DFT results

Within r2SCAN meta-GGA, Sr3Al2MoO9 (P-3m1, No. 164) is found to have a Frohlich coupling strength for holes of 3.00, an Eb (hole polaron) of 240 meV and an average longitudinal optical (LO) phonon energy of 77 meV. RhAsP (P21/c, No. 14) was studied in r2SCAN meta-GGA, where its Frohlich coupling strength for holes equals 0.118, its Eb (hole polaron) equals 4.5 meV, its hole polaron effective mass equals 0.32 m_0 and its average longitudinal optical (LO) phonon energy equals 38 meV. Sr3AlHO4 (I4/mcm) was studied in r2SCAN meta-GGA, where its Frohlich coupling strength for holes equals 6.07 and its average longitudinal optical (LO) phonon energy equals 55 meV. Mg3BiSb (P-1, No. 2) was studied in r²SCAN+rVV10 and r²SCAN, where its Frohlich coupling strength for holes equals 0.703, its Eb (hole polaron) equals 21 meV, its hole polaron effective mass equals 0.62 m_0 and its average longitudinal optical (LO) phonon energy equals 29 meV.